Calculations on RuCoLa [Imma, orthorhombic] with r2SCAN yield a unscreened plasma energy of free electrons of 3.38 eV, a least unscreened plasma energy over polarisations of 2.75 eV, a lowest plasmon of 13.12 eV, a sunlight absorbed by an opaque piece of 41 %, a daylight through a 10 nm film of 16 % and a width of hyperbolic range of 0.00 eV.